Calculated properties

When the point defect Si_O in tetragonal barium peroxide (1 out of 16) is calculated with r2SCAN meta-GGA (remark: doubtful), the largest spin moment on one atom is 0.179 μB.

When Ho2Mo3Si4 in P21/c is calculated with r2SCAN meta-GGA, the resistivity times mean free path along worst axis is 62.9 ×10⁻¹⁶ Ω m².

When NbRhIn in P6₃/mmc, #194 is calculated with r2SCAN meta-GGA, the states at the Fermi level is 0.41 per eV per atom.

We ran r2SCAN meta-GGA on LiSrMgAu₂ in I4̄m2, #119 and found that its colour CIELAB (L*) is 89, its colour CIELAB (a*) is -6, its colour CIELAB (b*) is 10 and its colour CIELAB (C*) is 12.

We ran r2SCAN+rVV10 on rhombohedral Al₂O₃(011̄2) covered by α-W(100), lattice match 2 (remark: this method failed a lab check: work of separation) and found that its work of separation is 2.20 J/m².

When the 119Sn Mössbauer spectrum of Ba3Sn2Ge4 in C2/m is calculated with r2SCAN meta-GGA, the isomer shift against CaSnO3 or SnO2 (Sn) is 2.11 mm/s, the quadrupole splitting (Sn) is 1.08 mm/s, the field gradient Vzz (Sn) is -13.0 ×10²¹ V/m² and the field gradient's asymmetry (Sn) is 0.20.

We ran r2SCAN meta-GGA on a La₃Pt₂Si₂N₃(101) slab in I4/mmm, #139 (terminated by half a plane of La, with Pt beneath) and found that its work function is 2.99 eV.

When CsSbTe2 in R3m is calculated with vdW-DF2, the lowest optical phonon at the zone centre (negative if imaginary) is 41.06 cm⁻¹.

When the Bi–La exchange defect in La₃BiO₃ in C2/m, #12 (charge: 0) is calculated with r2SCAN meta-GGA, the energy to exchange two nearby atoms is 5.78 eV.

We ran r2SCAN with HSE06 band edges on the point defect N_Ge in SrCa₃Ge₂ in Pmc2₁, #26 (2b lattice site, (x, y, z) = (0.5, 0.15, 0.28), growth limit where this defect forms most easily) and found that its formation energy with Fermi level at valence band top (charge +1) is 0.98 eV, its formation energy with Fermi level at valence band top (charge 0) is 1.44 eV and its formation energy with Fermi level at valence band top (charge -1) is 2.44 eV.

When mobile electrons in BaCu₂Se₂ in I4/mmm, #139 is calculated with r2SCAN + SOC (remark: The undoped crystal's own electrons and holes change the coefficient by 10 μV/K or more up to 10¹⁸ per cm³ at 600 K and up to 10¹⁹ at 900 K, and the second set's often at heavier doping and lower temperature too. Those values hang on the gap, and on giving electrons and holes the same relaxation time. r2SCAN usually makes a gap too narrow. HSE06 gives these bands a gap of 1.16 eV), the Seebeck coefficient at 900 K (doping 1e+18 per cm³) is -283 μV/K, the Seebeck coefficient at 900 K (doping 1e+19 per cm³) is -344 μV/K, the Seebeck coefficient at 900 K (doping 1e+20 per cm³) is -192 μV/K and the Seebeck coefficient at 900 K (doping 1e+21 per cm³) is -68 μV/K.

We ran r2SCAN with HSE06 band edges on the point defect Si_Al in Y₃AlO₆ in Cmc2₁, #36 (growth conditions most conducive to defect formation) and found that its formation energy with Fermi level at valence band top (charge +1) is -3.90 eV and its formation energy with Fermi level at valence band top (charge -1) is 6.57 eV.

When Mg₂HgSe₃ in Cc, #9 is calculated with r2SCAN meta-GGA, the free path beyond which half of the heat is carried at 300 K by the Boltzmann equation in r2SCAN is 52.9 nm, the mean lattice thermal conductivity with one isotope of each element at 300 K by the Boltzmann equation in r2SCAN is 1.37 W/(m K) and the share of the heat-carrying phonons' scattering that is by four-phonon collisions at 300 K by the Boltzmann equation in r2SCAN is 23.4 %.

When BaGeF₆(101̄0) covered by ZrN(100) is calculated with r2SCAN+rVV10 (remark: this method failed a lab check: work of separation), the work of separation is 1.70 J/m².

When TaCo₄B₂ in Cmmm, #65 is calculated with r2SCAN meta-GGA, the resistivity times mean free path along worst axis is 15.7 ×10⁻¹⁶ Ω m² and the spin polarisation of current is 52 %.

When Ca₅Te₃O₁₄ in Cmce, #64 is calculated with r2SCAN meta-GGA, the electronic permittivity is 3.57, the ionic permittivity is 15.8, the refractive index is 1.89, the birefringence is 0.032, the reflectance below the gap is 0.095 and the electronic polarisability is 31.3 Å³ per formula unit.

When zinc hexafluorosilicate (ZnSiF₆) in R3̄, #148 is calculated with HLE16, the mean electronic relative permittivity is 1.856, the long-wavelength refractive index (mean over directions) is 1.362 and the birefringence (extraordinary less ordinary index) is 0.005.

We ran r2SCAN+rVV10 on an In₂TeS₄(100) slab in I4/m, #87 (terminated by 2 S, with In₂Te beneath) and found that its theoretical gap at face is 1.72 eV.

When Ag2PbBi in P-6m2 is calculated with r2SCAN meta-GGA, the volume is 25.6 Å³ per atom.

When N on O's site in LaPdSbO6 in P312 (in equilibrium with the phases into which the crystal would decompose) is calculated with r2SCAN with HSE06 band edges, the formation energy with Fermi level at valence band top (charge 0) is 4.50 eV and the formation energy with Fermi level at valence band top (charge -1) is 7.00 eV.

When Ti₂TaPb in P4/mmm, #123 is calculated with r2SCAN meta-GGA, the absorption of a small sphere in water (400 to 700 nm) is 11 μm²/μm³ and the absorption of a small sphere in water (700 to 1350 nm) is 4.4 μm²/μm³.

When the (Ca_Zr–Mg_Zr) defect complex in baddeleyite (zirconia) is calculated with HSE06 hybrid DFT (remark: the host may rearrange around Ca_Zr–Mg_Zr(-2)), the binding energy (positive if they attract) (Ca_Zr(-2) + Mg_Zr(0) → Ca_Zr–Mg_Zr(-2)) is 0.78 eV.

We ran r2SCAN meta-GGA on a Pb₅Se₂Te₃(100) slab in Immm, #71 (d_slab = 4.4 Å) (remark: doubtful: the cells may differ in a second way, such as a distortion that only some of them made, so their differences needn't come from the stated change) and found that its surface energy is 0.22 J/m².

When Au₈Zn₂Al in C2/m, #12 is calculated with r2SCAN meta-GGA, the interband ε2 (3 eV) is 7.7 and the interband ε2 (5 eV) is 4.4.